First-principles data

TiCuAs in P-62m by r2SCAN → total magnetic moment per atom 0.00 Bohr magnetons per atom
TaTe2Cl6 in C2/m, no. 12 by r2SCAN+rVV10 → total magnetic moment per atom 0.00 Bohr magnetons per atom
potassium manganese palladium bromide KMnPdBr5 in P2_1/m, no. 11 by r2SCAN+U+rVV10 → total magnetic moment per atom 0.00 Bohr magnetons per atom
PbCl2-type BaBrCl in Pnma by r2SCAN+D3 → total magnetic moment per atom 0.00 Bohr magnetons per atom
I-copper tungsten selenide by HSEsol → total magnetic moment per atom 0.00 Bohr magnetons per atom
lithium mercury nitride Li3HgN in Pm-3m, no. 221 by r2SCAN → total magnetic moment per atom 0.00 Bohr magnetons per atom
CsLaHg4 intermetallic in P6/mmm, no. 191 by r2SCAN → total magnetic moment per atom 0.00 Bohr magnetons per atom
Bi2HBO5 in Cm by r2SCAN → total magnetic moment per atom 0.00 Bohr magnetons per atom
sodium zinc arsenide NaZnAs in P6_3/mmc, no. 194 by r2SCAN+rVV10 → total magnetic moment per atom 0.00 Bohr magnetons per atom
Hf3Nb4Ag intermetallic in P4/mmm, no. 123 by r2SCAN → total magnetic moment per atom 0.00 Bohr magnetons per atom
Ag2ZnSiO4 in Pc, no. 7 by PBE → total magnetic moment per atom 0.00 Bohr magnetons per atom
NdPd6Pb intermetallic in P4/mmm, no. 123 by r2SCAN (remark: 4f moments left out) → total magnetic moment per atom 0.00 Bohr magnetons per atom